Simulation summary

monoclinic BiMgAuTe₃ (bismuth magnesium gold telluride) in No. 11 by r²SCAN+rVV10 => band centre from the Fermi level (filled shells, Te 5s) -11.69 eV, electrons per atom (filled shells, Te 5p) 4.7, band centre from the Fermi level (filled shells, Te 5p) -3.18 eV
ScGaAl2O6 in P-3m1, +3% uniaxial strain along [0001], other dimensions held by PBEsol => energy relative to the unstrained cell 8.598 meV/atom, uniaxial stress, positive in tension 9.439 GPa
trigonal K₂NaRuO₅ (potassium sodium ruthenium oxide) in No. 144, neutral O-site vacancy by r2SCAN => change of the net moment by a vacancy 0.08 μB
cubic Cr in No. 229 by r2SCAN => shear modulus 122 GPa, Young's modulus 266 GPa; vs measured: shear modulus = 115 GPa (bcc, polycrystal), Young's modulus = 279.1 GPa (isotropic)
tetragonal K₂CaZr(C₂O₄)₄·8H₂O in No. 82 by r²SCAN+rVV10 => electrons per atom (filled shells, K 3p) 6.0, band centre from the valence band top (filled shells, K 3p) -10.19 eV, electrons per atom (filled shells, Zr 4d) 1.7, band centre from the valence band top (filled shells, Zr 4d) -4.22 eV, electrons per atom (filled shells, H 1s) 0.4, band centre from the valence band top (filled shells, H 1s) -6.07 eV
rhombohedral Ag₂Cl₆NaSb in No. 146 by r²SCAN+rVV10 => electron effective mass 1.30 electron masses
cubic Y₄AlSe₃ (yttrium aluminum selenide) in No. 221 by r2SCAN => calculated band gap 0.00 eV
rhombohedral Rb₂HgNpBr₆ (rubidium mercury neptunium bromide) in No. 148 by r²SCAN+rVV10 => volume 37.5 Å³ per atom